DFT results

NaSc3S4 (space group R-3m, No. 166) / r²SCAN+rVV10 / least plasma energy over polarisations: 1.12 eV / ratio of the second-greatest to the greatest of the three principal plasma energies: 1 / share of sunlight that a flat surface absorbs: 51 % / transmittance of daylight through a film 10 nm thick: 89 % / plasmonic quality −ε1/ε2 at 633 nm: 0.21 / reflectance at 633 nm: 24 %
Li2Ca6Sc4O11 (space group R-3m, No. 166) / r2SCAN / least plasma energy over polarisations: 0.22 eV / ratio of the second-greatest to the greatest of the three principal plasma energies: 1 / share of sunlight that a flat surface absorbs: 70 % / plasmonic quality −ε1/ε2 at 555 nm: 0.00 / reflectance at 555 nm: 7 %
Sr3BiF4 (space group P4/mmm, No. 123) / r2SCAN / least plasma energy over polarisations: 0.03 eV / ratio of the second-greatest to the greatest of the three principal plasma energies: 1 / share of sunlight that a flat surface absorbs: 48 % / transmittance of daylight through a film 10 nm thick: 98 % / plasmonic quality −ε1/ε2 at 633 nm: 0.00 / reflectance at 633 nm: 63 %
Sc3Zr2N5 (space group I4/mmm, No. 139) / r²SCAN+rVV10 / least plasma energy over polarisations: 5.07 eV / ratio of the second-greatest to the greatest of the three principal plasma energies: 1 / share of sunlight that a flat surface absorbs: 35 % / transmittance of daylight through a film 10 nm thick: 93 % / plasmonic quality −ε1/ε2 at 633 nm: 2.84 / reflectance at 633 nm: 75 %
Li3Y13O10N6 (space group P4/mmm) / r2SCAN / least plasma energy over polarisations: 2.59 eV / ratio of the second-greatest to the greatest of the three principal plasma energies: 1 / share of sunlight that a flat surface absorbs: 47 % / transmittance of daylight through a film 10 nm thick: 88 % / plasmonic quality −ε1/ε2 at 633 nm: 0.23 / reflectance at 633 nm: 25 %